AlPdTb (#189) / r2SCAN meta-GGA / imaginary part of the interband dielectric function at 3 eV: 11 / imaginary part of the interband dielectric function at 5 eV: 6.6
Ir3Nb4Ru (#47) / r2SCAN meta-GGA / imaginary part of the interband dielectric function at 3 eV: 26 / imaginary part of the interband dielectric function at 5 eV: 14
β-mercury(II) sulfide / r²SCAN+rVV10 / imaginary part of the interband dielectric function at 0.5 eV: 4.0 / imaginary part of the interband dielectric function at 0.75 eV: 3.6 / imaginary part of the interband dielectric function at 1 eV: 3.4 / imaginary part of the interband dielectric function at 1.25 eV: 3.3 / imaginary part of the interband dielectric function at 1.5 eV: 3.3 / imaginary part of the interband dielectric function at 2 eV: 3.6
Pd2CuAu2 (C2/m) / r2SCAN meta-GGA / imaginary part of the interband dielectric function at 0.5 eV: 61 / imaginary part of the interband dielectric function at 0.75 eV: 44 / imaginary part of the interband dielectric function at 1 eV: 36 / imaginary part of the interband dielectric function at 1.25 eV: 27 / imaginary part of the interband dielectric function at 1.5 eV: 22 / imaginary part of the interband dielectric function at 2 eV: 16
rutile platinic oxide / r2SCAN meta-GGA / imaginary part of the interband dielectric function at 3 eV: 6.2 / imaginary part of the interband dielectric function at 5 eV: 10
AgRh3Sb4Sr2 (#115) / r2SCAN meta-GGA / imaginary part of the interband dielectric function at 0.5 eV: 61 / imaginary part of the interband dielectric function at 0.75 eV: 38 / imaginary part of the interband dielectric function at 1 eV: 25 / imaginary part of the interband dielectric function at 1.25 eV: 19 / imaginary part of the interband dielectric function at 1.5 eV: 13 / imaginary part of the interband dielectric function at 2 eV: 7.5
LaYNi2Al4 (Amm2) / r2SCAN meta-GGA / imaginary part of the interband dielectric function at 0.5 eV: 39 / imaginary part of the interband dielectric function at 0.75 eV: 22 / imaginary part of the interband dielectric function at 1 eV: 30 / imaginary part of the interband dielectric function at 1.25 eV: 32 / imaginary part of the interband dielectric function at 1.5 eV: 25 / imaginary part of the interband dielectric function at 2 eV: 21
BaCuGaNi (#160) / r2SCAN meta-GGA / imaginary part of the interband dielectric function at 0.5 eV: 28 / imaginary part of the interband dielectric function at 0.75 eV: 21 / imaginary part of the interband dielectric function at 1 eV: 17 / imaginary part of the interband dielectric function at 1.25 eV: 14 / imaginary part of the interband dielectric function at 1.5 eV: 11 / imaginary part of the interband dielectric function at 2 eV: 12
Ca2HfP4Ta (#10) / r2SCAN meta-GGA / imaginary part of the interband dielectric function at 0.5 eV: 8.2 / imaginary part of the interband dielectric function at 0.75 eV: 8.4 / imaginary part of the interband dielectric function at 1 eV: 12 / imaginary part of the interband dielectric function at 1.25 eV: 12 / imaginary part of the interband dielectric function at 1.5 eV: 12 / imaginary part of the interband dielectric function at 2 eV: 10
Ge2MgY2 (#127) / r2SCAN meta-GGA / imaginary part of the interband dielectric function at 3 eV: 15 / imaginary part of the interband dielectric function at 5 eV: 9.4
V2Mo5 (C2/m) / r2SCAN meta-GGA / imaginary part of the interband dielectric function at 0.5 eV: 40 / imaginary part of the interband dielectric function at 0.75 eV: 34 / imaginary part of the interband dielectric function at 1 eV: 40 / imaginary part of the interband dielectric function at 1.25 eV: 39 / imaginary part of the interband dielectric function at 1.5 eV: 33 / imaginary part of the interband dielectric function at 2 eV: 28
GaNi2Zr2 (#71) / r2SCAN meta-GGA / imaginary part of the interband dielectric function at 0.5 eV: 73 / imaginary part of the interband dielectric function at 0.75 eV: 57 / imaginary part of the interband dielectric function at 1 eV: 46 / imaginary part of the interband dielectric function at 1.25 eV: 32 / imaginary part of the interband dielectric function at 1.5 eV: 24 / imaginary part of the interband dielectric function at 2 eV: 17